Simulation summary

formula & symmetry & theory & result \\
\hline
GeSSe & P3m1, No. 156 & r²SCAN+D3(BJ) & cell volume 63.55 Å³; number of formula units Z 1 \\
tetragonal scheelite VBiO$_4$ & - & PBEsol & cell volume 301.8 Å³; number of formula units Z 4; volume per atom 12.58 Å³ \\
Al$_2$Ga$_2$Eu & I4/mmm, No. 139 & r2SCAN & cell volume 199.6 Å³; number of atoms in the cell 10; volume per atom 19.96 Å³ \\
GaInS & P-3m1, No. 164 & r²SCAN+rVV10 & cell volume 1806 Å³; number of atoms in the cell 78; volume per atom 23.16 Å³ \\
Ba$_4$TeS$_3$ & Pm-3m, No. 221 & PET-OMAD-S (machine-learned potential) & cell volume 277.8 Å³; number of formula units Z 1; volume per atom 34.73 Å³ \\
Zn$_2$AgNaF$_6$ & P4/mmm, No. 123 & PBEsol & cell volume 127.4 Å³; number of formula units Z 1; volume per atom 12.74 Å³ \\
Ga2AlAsSb2 & P3m1 & r2SCAN & cell volume 162.3 Å³; number of formula units Z 1 \\
Zr$_2$SSe$_2$Te & P3m1, No. 156 & PBE+D3(BJ) & cell volume 296.4 Å³; number of atoms in the cell 12 \\
Al$_2$Cu$_3$Co$_2$ & R3m, No. 160 & EAM (force field) & cell volume (hexagonal axes, Z = 3) 271.6 Å³; volume per atom 12.93 Å³ \\
Pt$_5$CoCaSb & P4/mmm, No. 123 & r2SCAN & cell volume (Z = 1) 129.9 Å³ \\
Sn$_2$CdPbTe$_4$ & Pmmm, No. 47 & r²SCAN+rVV10 & cell volume 249.7 Å³; number of atoms in the cell 8 \\
In$_2$Ca$_2$I$_3$Cl$_3$ & Cm, No. 8 & SevenNet-l3i5 (machine-learned potential) & cell volume 724.1 Å³; number of atoms in the cell 20 \\
AuBr$_2$Cl & C2/m, No. 12 & r²SCAN+rVV10 & cell volume (16 atoms) 482.4 Å³ \\
SrCoIr & Imma & r2SCAN & cell volume (Z = 4) 222.4 Å³ \\
V5Cr & P-3m1 & r2SCAN & cell volume 79.26 Å³; number of atoms in the cell 6 \\
LaAu2InO4 & Pbcn & r2SCAN & cell volume 542.1 Å³; number of formula units Z 4 \\